- Rh3Al5 [Fmm2]: PET-OMAD-S (machine-learned potential) formation enthalpy -0.7 eV per atom
- Ba2AuGaTe5 [Cmc21]: r²SCAN+rVV10 formation enthalpy -1.0 eV per atom
- HfPdNi [#107]: optPBE-vdW formation enthalpy -0.6 eV per atom
- Bi₂SbTe₃ [#164]: r²SCAN+rVV10 formation enthalpy -0.2 eV per atom
- SnGe3Se4 [Cm]: rVV10 formation enthalpy -0.2 eV per atom
- Rb3BaCe2S6 [C2/m]: r²SCAN+rVV10 formation enthalpy -2.0 eV per atom
- Hf₂TiNi₃PdAs₄ [#6]: DFT-r2SCAN formation enthalpy -0.8 eV per atom
- Sr₄Al₂C [#141]: SevenNet-l3i5 (machine-learned potential) formation enthalpy 0.1 eV per atom
- BaAuBiS₃ [#11]: MACE-MPA-0 (machine-learned potential) formation enthalpy -0.8 eV per atom
- VRhB₃ [#63]: DFT-r2SCAN formation enthalpy -0.6 eV per atom
- TaPt₂B [#180]: DFT-r2SCAN formation enthalpy -0.3 eV per atom
- Rb₃AcBi₂O₆ [#164]: DFT-r2SCAN formation enthalpy -1.9 eV per atom
- Al3B3Sb4As2 [P3m1]: DFT-PBEsol formation enthalpy 0.2 eV per atom
- CrTeBr [#59]: r²SCAN+rVV10 formation enthalpy -0.7 eV per atom
- alpha-Sb₂O₃: r²SCAN+rVV10 formation enthalpy -1.4 eV per atom; vs expt.: formation enthalpy -336.8 kcal/mol for Sb4O6 (senarmontite, cubic)
- BaAg2InSn [Imm2]: PET-OMat-S (machine-learned potential) formation enthalpy -0.3 eV per atom
- Tl₃Dy₂AcTe₆ [#12]: r²SCAN+rVV10 formation enthalpy -1.3 eV per atom
- Sn₄Zn₄Te₅Se₃ [#35]: rev-vdW-DF2 formation enthalpy -0.3 eV per atom
- BaAgPO₄ [#112]: DFT (LDA) (remark: doubtful: it includes the strain energy of another functional's geometry) formation enthalpy -2.3 eV per atom
- TaIr₂Ga [#139]: rMS-RPBEl formation enthalpy -0.6 eV per atom
- Ni₃PtCu [#12]: DFT-r2SCAN formation enthalpy 0.0 eV per atom
- LiRuO3 [R-3m]: DFT-r2SCAN formation enthalpy -1.2 eV per atom
- Mg₂Sn₂PAs₃ [#6]: MACE-MPA-0 (machine-learned potential) formation enthalpy -0.3 eV per atom
- Mg₃PtAg [#63]: DFT-r2SCAN formation enthalpy -0.5 eV per atom
- ordered RuGe₀.₄Si₀.₆ [#123]: r²SCAN+rVV10 formation enthalpy -0.5 eV per atom
- Cu2HgSnTe4 [I-42m]: rev-vdW-DF2 formation enthalpy -0.1 eV per atom
- La₂YC [#164]: DFT-r2SCAN formation enthalpy -0.1 eV per atom
- BaCu6As2 [P4/mmm]: DFT-r2SCAN formation enthalpy -0.3 eV per atom
- SrMnCl4 [P2/c]: r²SCAN+U+rVV10 formation enthalpy -2.2 eV per atom
- MgZn₂Ga₇ [#65]: DFT-r2SCAN formation enthalpy 0.1 eV per atom
- AlHSe [#131]: DFT-r2SCAN formation enthalpy -0.6 eV per atom
- Ga₃Al₈ [#12]: DFT-r2SCAN formation enthalpy 0.1 eV per atom